Within PET-MAD-S 1.6 (machine-learned potential), Ca2 O4 Sn1 [Pbam, No. 55] (-3% equibiaxial strain in (001)) (remark: without LO-TO splitting) is found to have a highest-frequency Γ mode without LO–TO splitting of 647 cm^-1.
Ge1 Li1 N1 [P63mc, No. 186] was studied in DFT-PBEsol (remark: without LO-TO splitting), where its highest-frequency Γ mode without LO–TO splitting equals 636 cm^-1.
MnNi7 [Fm-3m] (-2.25% biaxial strain in the (001) plane) was studied in hybrid DFT (HSE06) (remark: doubtful: the cells may be in different spin or electronic states, so their differences needn't come from the stated change; without LO-TO splitting), where its highest-frequency Γ mode without LO–TO splitting equals 318 cm^-1.
Within r2SCAN+rVV10, Ca1 I2 [P-3m1, No. 164] (remark: without LO-TO splitting) is found to have a highest-frequency Γ mode without LO–TO splitting of 208 cm^-1.
Within DFT (LDA), B2 CoGa (remark: without LO-TO splitting) is found to have a highest-frequency Γ mode without LO–TO splitting of 251 cm^-1.
Within DFT (r2SCAN), O1 Pu1 Se1 [P4/nmm, No. 129] (remark: has imaginary modes; without LO-TO splitting) is found to have a highest-frequency Γ mode without LO–TO splitting of 459 cm^-1.
Within hybrid DFT (HSE06), Au1 Mg1 Zn1 Zr1 [F-43m, No. 216] (remark: without LO-TO splitting) is found to have a highest-frequency Γ mode without LO–TO splitting of 245 cm^-1.
Ba1 Cu2 Te2 [P-3m1, No. 164] (lattice parameters set to SrCu2Te2 values) was studied in SevenNet-l3i5 (machine-learned potential) (remark: without LO-TO splitting), where its highest-frequency Γ mode without LO–TO splitting equals 152 cm^-1.
Within MACE-MPA-0 (machine-learned potential), Cd2 Hg2 Se1 Te3 [Amm2, No. 38] (remark: without LO-TO splitting) is found to have a highest-frequency Γ mode without LO–TO splitting of 152 cm^-1.
Within DFT (r2SCAN), Bi2 Ir1 Li1 O6 [R3, No. 146] (-3.6% biaxial strain in (11-20), no Poisson relaxation) (remark: without LO-TO splitting) is found to have a highest-frequency Γ mode without LO–TO splitting of 670 cm^-1.
Ca2 Sr1 Te3 [P-3m1, No. 164] was studied in MACE-MPA-0+D3(BJ) (machine-learned potential) (remark: without LO-TO splitting), where its highest-frequency Γ mode without LO–TO splitting equals 212 cm^-1.
Ni2Zn2Ge [P-3m1] was studied in SevenNet-0 (machine-learned potential) (remark: without LO-TO splitting), where its highest-frequency Γ mode without LO–TO splitting equals 241 cm^-1.
Within AM05, Al1 Cu2 W1 [P4/mmm, No. 123] (remark: without LO-TO splitting) is found to have a highest-frequency Γ mode without LO–TO splitting of 310 cm^-1.
Mn1 O6 Sc2 V1 [P1, No. 1] was studied in r2SCAN+U (remark: without LO-TO splitting), where its highest-frequency Γ mode without LO–TO splitting equals 657 cm^-1.
Within MACE-MPA-0 (machine-learned potential), Al4 Fe1 Ni2 [I4/mmm, No. 139] (remark: without LO-TO splitting) is found to have a highest-frequency Γ mode without LO–TO splitting of 379 cm^-1.
C1 Sb1 Ti2 [P63/mmc, No. 194] was studied in hybrid DFT (HSE06) (remark: without LO-TO splitting), where its highest-frequency Γ mode without LO–TO splitting equals 608 cm^-1.